First-principles data

According to rMS-RPBEl, Na2ScSbS4 (P2/m) has a formation energy from the elements of -1.17 eV/atom.
According to DFT (r2SCAN), Al₂Ge₂Y₃ (Immm, no. 71) has a germanium 4p occupation number per atom of 3.1 and a centroid of the occupied Ge 4p PDOS (EF = 0) of -2.68 eV.
At the v2-sregTM level, AgHfTi (I4mm, no. 107) shows a D(E) averaged from about 0.2 eV below to about 0.2 eV above EF of 0.473 states/eV per atom and an average Fermi velocity of 4.065 10⁵ m/s.
At the r²SCAN+rVV10 level, FeNi(001) grown on triclinic HZO(001) [baddeleyite (001)] shows a shortest film–substrate distance of 1.98 Å and a potential step due to the interface dipole of 0.41 eV.
At the DFT (r2SCAN) level, AlB₃O₇Sr (Cmme, no. 67) (temp. 300 K) shows a lattice contribution to the thermal conductivity of 12 W m⁻¹ K⁻¹, an isotopically pure lattice thermal conductivity of 12 W m⁻¹ K⁻¹, a lattice thermal conductivity including grain-boundary scattering (100 nm grains) of 7.6 W m⁻¹ K⁻¹, a lattice heat diffusivity of 4.7 mm²/s, a heat capacity at constant volume (Cv) of 2.62 MJ/(m³ K) and a heat-capacity-weighted relative anharmonic linewidth (% of phonon frequency) of 1.1.
At the DFT (r2SCAN) level, CaCs₃O₈V₂ (C2/m, no. 12) shows a magnetization M of 0.07 Bohr magnetons per atom.
At the DFT (r2SCAN) level, CoPdAs4 (P2/m) shows an unscreened plasma frequency ωp from the r²SCAN functional of 3.29 eV, a r2SCAN resistivity of a square wire of width 8 nm at room temperature of 41.9 micro-ohm cm, a ρph(77 K) from Ziman's formula with r2SCAN of 5.93 micro-ohm cm, an electron transport lifetime τtr at room temperature (Drude model, r2SCAN) of 11.9 fs, a phonon-limited TCR at room temperature of 0.364 % per K and a maximum-to-minimum directional resistivity ratio from the r²SCAN functional of 2.55.
According to hybrid DFT (HSE06), BiS₃Sc (R3m, no. 160) has a calculated bandgap energy of 2.22 eV.